PET-OMat-S (machine-learned potential) gives Al₃Cd₄AgBa₂ [P4̄m2, tetragonal] a conventional cell volume of 268.2 Å³ and a number of formula units Z of 1. DFT-PBE predicts that Al₆Cu₅Ir [Pmmm, orthorhombic] has a conventional cell volume (12 atoms) of 161.7 Å³. optB88-vdW gives 1T-TiSSe [P3m1] a conventional cell volume (Z = 1) of 62.57 Å³. DFT-r2SCAN gives Zn₅PtRh₄ [P4/mmm, tetragonal] a conventional cell volume (10 atoms) of 134.4 Å³ and a volume per atom of 13.44 Å³. DFT-PBE predicts that Ni₂HfSi₂ [I4/mmm, tetragonal] has a conventional cell volume of 136.4 Å³ and a number of atoms in the cell of 10. PET-OMAD-S (machine-learned potential) predicts that trigonal Te [P3₁21, trigonal] has a conventional cell volume (3 atoms) of 95.48 Å³. DFT-PBEsol predicts that O3-RhNaO₂ [R3̄m, rhombohedral] has a conventional cell volume (hexagonal axes) of 129.2 Å³ and a number of formula units Z of 3. DFT-r2SCAN gives PbCoFe₂ [F4̄3m, cubic] a conventional cell volume of 227.4 Å³ and a number of formula units Z of 4. r2SCAN+rVV10 gives TiWSTe3 [Cm] a conventional cell volume (12 atoms) of 296.0 Å³ and a volume per atom of 24.67 Å³. r2SCAN+SOC predicts that AlIn₃As₄ [Pm, monoclinic] has a conventional cell volume of 215.5 Å³ and a number of atoms in the cell of 8. DFT-PBEsol predicts that Rh₃CuLi₂S₆ [R3̄, rhombohedral] has a conventional cell volume (hexagonal axes) of 537.4 Å³ and a number of formula units Z of 3. GFN1-xTB (tight binding) predicts that SiGe [Imm2, orthorhombic] has a conventional cell volume of 194.3 Å³ and a number of formula units Z of 4. SevenNet-l3i5 (machine-learned potential) predicts that SnInMgP [P4mm, tetragonal] has a conventional cell volume (Z = 1) of 99.66 Å³. GFN1-xTB (tight binding) gives Ni₅Co₃Si₃Ge [Pm, monoclinic] a conventional cell volume of 137.2 Å³ and a number of formula units Z of 1. DFT-PBEsol gives ZnPd₂Hf₃ [P4mm, tetragonal] a conventional cell volume (6 atoms) of 105.2 Å³. PET-OMAD-S (machine-learned potential) gives B2 AuCs a conventional cell volume of 71.94 Å³ and a number of formula units Z of 1. r2SCAN+U predicts that Fe₃Ga₂P₄O₁₆ [P1̄, triclinic] has a conventional cell volume (25 atoms) of 296.5 Å³. PET-MAD-S 1.6 (machine-learned potential) gives ScAg₂YH₈ [I4̄, tetragonal] a conventional cell volume of 248.8 Å³ and a number of formula units Z of 2. PET-OMat-S (machine-learned potential) predicts that BiGd₂O₂ [I4/mmm, tetragonal] has a conventional cell volume of 213.5 Å³ and a number of formula units Z of 2. r2SCAN+rVV10 predicts that MnTe [P4₂22, tetragonal] has a conventional cell volume of 238.8 Å³ and a number of atoms in the cell of 8. RPBE gives L21 AlZrNi₂ a conventional cell volume of 235.5 Å³ and a number of formula units Z of 4. DFT-r2SCAN gives NbB₂ [P3̄m1, trigonal] a conventional cell volume (12 atoms) of 119.2 Å³. DFT-PBE gives α-GeTe [R3m] a conventional cell volume (hexagonal axes) of 167.2 Å³, a number of atoms in the cell of 6 and a volume per atom of 27.86 Å³. DFT-PBEsol gives Sn₂CoMnO₆ [R3, rhombohedral] (remark: not the ground state) a conventional cell volume (hexagonal axes) of 346.4 Å³, a number of atoms in the cell of 30 and a volume per atom of 11.55 Å³. DFT-r2SCAN predicts that Al₂Ga₃InP₆ [P3m1, trigonal] has a conventional cell volume of 254.7 Å³, a number of atoms in the cell of 12 and a volume per atom of 21.23 Å³. DFT-PBEsol gives Au a conventional cell volume of 67.87 Å³, a number of atoms in the cell of 4 and a volume per atom of 16.97 Å³. DFT-HSE06 predicts that NaPSe3 [C2/m] has a conventional cell volume (20 atoms) of 549.5 Å³. DFT-r2SCAN predicts that Ni₃Pt₂V₃Mn₂ [P4/mmm, tetragonal] (remark: doubtful) has a conventional cell volume of 132.2 Å³ and a number of formula units Z of 1. DFT (LDA) predicts that fcc Xe has a conventional cell volume of 200.4 Å³ and a number of atoms in the cell of 4. MS2 gives ReW₄Si₁₀ [I4/m, tetragonal] a conventional cell volume of 397.8 Å³ and a number of atoms in the cell of 30. DFT-r2SCAN gives AlAg₆Cd [P4/mmm, tetragonal] a conventional cell volume of 138.5 Å³, a number of atoms in the cell of 8 and a volume per atom of 17.31 Å³. DFT (LDA) gives zinc-blende AlP [F-43m] a conventional cell volume (Z = 4) of 161.3 Å³.